Computed values

formula  space group  case  theory  remark  result
2H-WSe2  -  Mg_W  hybrid DFT (HSE06)  further charges may be stable  (0/1−) acceptor level above the valence band 0.34 eV; (0/1−) acceptor level below the conduction band 1.18 eV; (1−/2−) double acceptor level above the valence band 1.17 eV; (1−/2−) double acceptor level below the conduction band 0.35 eV
NaW2O5(AsO4)  P2_12_12_1, orthorhombic  V_O, Wyckoff site 4a, x = 0.1, y = 0.75, z = 0.2  DD-RSH-CAM  further charges may be stable  (2+/0) transition level above the valence band 3.73 eV; (2+/0) transition level below the conduction band 0.96 eV
monoclinic HfO2  -  Sc_Hf  r2SCAN with HSE06 band edges  -  (0/1−) acceptor level above the valence band 0.81 eV; (0/1−) acceptor level below the conduction band 4.88 eV
SbO(AsO4)  P2_12_12_1, orthorhombic  Sb_As  r2SCAN with HSE06 band edges  -  (1+/0) donor level above the valence band 1.02 eV; (1+/0) donor level below the conduction band 2.95 eV
Zn2SnO4  Cmmm, orthorhombic  V_O, crystallographic position 4j, x/a = 0, y/b = 0.28, z/c = 0.5  hybrid DFT (HSE06)  further charges may be stable  (2+/0) transition level above the valence band 1.87 eV; (2+/0) transition level below the conduction band 0.61 eV
ordered CuAlTe0.5Se1.5  C2, monoclinic  V_Se, direct coordinates 0.25 0.26 0.75, Wyckoff symbol 4c  DD-RSH-CAM  further charges may be stable  (2+/0) transition level above the valence band 0.75 eV; (2+/0) transition level below the conduction band 1.95 eV; (0/1−) acceptor level above the valence band 1.66 eV; (0/1−) acceptor level below the conduction band 1.04 eV; (1−/2−) double acceptor level above the valence band 2.22 eV; (1−/2−) double acceptor level below the conduction band 0.48 eV
AgIr(SO4)2  C2/m  interstitial H  hybrid DFT (HSE06)  -  (1+/0) donor level above the valence band 1.98 eV; (1+/0) donor level below the conduction band 1.64 eV; (0/1−) acceptor level above the valence band 2.27 eV; (0/1−) acceptor level below the conduction band 1.35 eV
chalcopyrite GaAs0.5P0.5  -  Si_Ga  r2SCAN with HSE06 band edges  further charges may be stable  (1+/1−) transition level above the valence band 1.97 eV; (1+/1−) transition level below the conduction band 0.08 eV
K2Na4Be2O5  P42/mnm  O vacancy, site 2a at 0 0 0  r2SCAN with HSE06 band edges  further charges may be stable  (2+/1+) double donor level above the valence band 2.07 eV; (2+/1+) double donor level below the conduction band 2.08 eV; (1+/0) donor level above the valence band 3.14 eV; (1+/0) donor level below the conduction band 1.01 eV
TbBi2O4Br  P4/mmm, tetragonal  Pb_Bi  DD-RSH-CAM  4f levels left out  (1+/0) donor level above the valence band 0.58 eV; (1+/0) donor level below the conduction band 2.26 eV; (0/1−) acceptor level above the valence band 0.87 eV; (0/1−) acceptor level below the conduction band 1.97 eV
beta-RbNdMo2O8  -  Nd_Rb  r2SCAN with HSE06 band edges  4f levels left out  (2+/1+) double donor level above the valence band 4.28 eV; (2+/1+) double donor level below the conduction band 0.85 eV
double perovskite Sr2NdTaO6  -  H_i  hybrid DFT (HSE06)  4f levels left out  (1+/1−) transition level above the valence band 4.12 eV; (1+/1−) transition level below the conduction band 1.15 eV
BiInTe2  R3m, rhombohedral  Te_In  r2SCAN+rVV10 with HSE06 band edges  further charges may be stable; The perfect crystal gains by a distortion that a defect or a carrier set off in another calculation, so it is probably unstable at 0 K, and these numbers are for the undistorted form  (1+/0) donor level above the valence band 0.15 eV; (1+/0) donor level below the conduction band 0.00 eV
SnB2O3F2  P31m, trigonal  S_F  r2SCAN+rVV10 with HSE06 band edges  further charges may be stable  (0/1−) acceptor level above the valence band 2.18 eV; (0/1−) acceptor level below the conduction band 3.62 eV
Cs2Ba3Cu2Sb2S10  C2/m, monoclinic  Br_S, crystallographic position 8j, x/a = 0.17, y/b = 0.26, z/c = 0.23  hybrid DFT (HSE06)  -  (1+/1−) transition level above the valence band 0.98 eV; (1+/1−) transition level below the conduction band 1.44 eV
In2AsP  P-4m2  P vacancy  r2SCAN+rVV10 with HSE06 band edges  further charges may be stable  (1+/1−) transition level above the valence band 0.71 eV; (1+/1−) transition level below the conduction band 0.18 eV
SrVO2(SeO3)F  Pbca, orthorhombic  Cl_O, direct coordinates 0.13 0.61 0.39, Wyckoff symbol 8c  hybrid DFT (HSE06)  -  (1+/0) donor level above the valence band 3.18 eV; (1+/0) donor level below the conduction band 1.31 eV; (0/1−) acceptor level above the valence band 3.67 eV
wurtzite AlN  P6_3mc, hexagonal  nearest-neighbor Mg_Al–S_N pair  DFT (r2SCAN)  -  (1+/0) donor level above the valence band -0.13 eV
sulvanite-type Cu3TaS4  -  Ta_i  hybrid DFT (HSE06)  -  (3+/2+) triple donor level above the valence band 0.13 eV; (3+/2+) triple donor level below the conduction band 2.79 eV; (2+/1+) double donor level above the valence band 0.89 eV; (2+/1+) double donor level below the conduction band 2.03 eV; (1+/0) donor level above the valence band 2.03 eV; (1+/0) donor level below the conduction band 0.89 eV
wurtzite ZnO  P63mc  Ce on Zn's site  r2SCAN with HSE06 band edges  further charges may be stable  (2+/1+) double donor level above the valence band 1.66 eV; (2+/1+) double donor level below the conduction band 0.87 eV
kesterite Ag2ZnGeSe4  -  Sb_Ge  hybrid DFT (HSE06)  -  (1+/0) donor level above the valence band 0.99 eV; (1+/0) donor level below the conduction band 0.26 eV
ordered Hg0.75Cd0.25S  I-42m, tetragonal  S_Hg, Wyckoff site 2a, x = 0, y = 0, z = 0  hybrid DFT (HSE06)  further charges may be stable  (1+/0) donor level above the valence band 0.67 eV; (1+/0) donor level below the conduction band 0.15 eV
InGaZnO4  P2/m, monoclinic  nearest-neighbor F_O–Li_Zn pair, modeled as an ordered alloy  PBE0  -  (2+/1+) double donor level above the valence band 0.43 eV; (1+/0) donor level above the valence band 0.55 eV
spinel ZnAl2S4  -  Si_Al  r2SCAN with HSE06 band edges  -  (1+/0) donor level above the valence band 2.60 eV; (1+/0) donor level below the conduction band 0.83 eV; (0/1−) acceptor level above the valence band 2.94 eV; (0/1−) acceptor level below the conduction band 0.50 eV
norsethite BaMg(CO3)2  R-3c, rhombohedral  Ba_i  DD-RSH-CAM  further charges may be stable  (2+/1+) double donor level above the valence band 6.29 eV; (2+/1+) double donor level below the conduction band 2.77 eV
YBO2Se  Cmc2_1, orthorhombic  V_Y  r2SCAN with HSE06 band edges  -  (2−/3−) triple acceptor level above the valence band 1.88 eV; (2−/3−) triple acceptor level below the conduction band 1.40 eV
CuGeAsS  R3m, rhombohedral  C_As  r2SCAN with HSE06 band edges  -  (0/1−) acceptor level above the valence band 0.07 eV; (0/1−) acceptor level below the conduction band 0.32 eV
LaCuSe2  P21/c  La on Cu's site  r2SCAN with HSE06 band edges  -  (2+/1+) double donor level above the valence band 1.33 eV; (2+/1+) double donor level below the conduction band 0.39 eV; (1+/0) donor level above the valence band 1.61 eV; (1+/0) donor level below the conduction band 0.11 eV
rutile TiO2  P42/mnm  Rh on Ti's site  r2SCAN with HSE06 band edges  further charges may be stable  (1+/0) donor level above the valence band 1.05 eV; (1+/0) donor level below the conduction band 2.33 eV; (0/1−) acceptor level above the valence band 1.32 eV; (0/1−) acceptor level below the conduction band 2.06 eV; (1−/2−) double acceptor level above the valence band 2.89 eV; (1−/2−) double acceptor level below the conduction band 0.49 eV
GaAl2Sb3  Cc, monoclinic  C_Sb, Wyckoff site 4a, x = 0.12, y = 0.25, z = 0.88  r2SCAN+rVV10 with HSE06 band edges  -  (0/1−) acceptor level above the valence band 0.03 eV; (0/1−) acceptor level below the conduction band 1.56 eV
Hg2BeTe3  Cmc2_1, orthorhombic  Te_i  r2SCAN+rVV10 with HSE06 band edges  -  (2+/1+) double donor level above the valence band 0.05 eV; (2+/1+) double donor level below the conduction band 1.17 eV; (1+/0) donor level above the valence band 0.16 eV; (1+/0) donor level below the conduction band 1.06 eV
Cd2ZnO3  Imm2  interstitial Zn  hybrid DFT (HSE06)  further charges may be stable  (2+/1+) double donor level above the valence band 1.22 eV; (2+/1+) double donor level below the conduction band 0.04 eV; (1+/0) donor level above the valence band 1.25 eV; (1+/0) donor level below the conduction band 0.01 eV